Co₄CaSrO₄ (space group #97)
functional: DFT-PBEsol
remark: doubtful
volume per atom: 14.4 Å^3/atom

LuFr₃F₆ (space group #87)
functional: DFT (r2SCAN)
volume per atom: 24.4 Å^3/atom